| Formula | Space group | Case | Functional | Lattice contribution to the thermal conductivity along a within one grain of size 100 nm [W/(m K)] |
|---|---|---|---|---|
| CsCdP3O9 | Pnma | at 300 K | r²SCAN | 0.59 |